First-principles data

According to r2SCAN+rVV10, SrCoSi (#129) has an interband imaginary permittivity ε″ at 0.5 eV of 17, an interband imaginary permittivity ε″ at 0.75 eV of 23, an interband imaginary permittivity ε″ at 1 eV of 26, an interband imaginary permittivity ε″ at 1.25 eV of 18, an interband imaginary permittivity ε″ at 1.5 eV of 15 and an interband imaginary permittivity ε″ at 2 eV of 9.2.
At the r2SCAN+rVV10 level, C16H16CuN2O10 (#2) shows an average volume of nitrogen atoms by Bader partitioning of 6.7 Å³, an average volume of hydrogen atoms by Bader partitioning of 5.7 Å³, an average volume of copper atoms by Bader partitioning of 9.0 Å³, an average volume of carbon atoms by Bader partitioning of 9.4 Å³ and an average volume of oxygen atoms by Bader partitioning of 15.3 Å³.
At the r2SCAN with HSE06 band edges level, the point defect Zr_i in orthorhombic zirconium phosphate tungstate (remark: further charges may be stable) shows a charge-state transition level (+4/+3) referenced to the VBM of 3.23 eV, a charge-state transition level (+4/+3) under the CBM of 2.04 eV and a charge-state transition level (+3/+2) referenced to the VBM of 3.96 eV.
At the r2SCAN+U level, TlCuO (#15) shows a calculated density of 7.95 g/cc and an energy above the convex hull of competing phases of 21 meV/atom.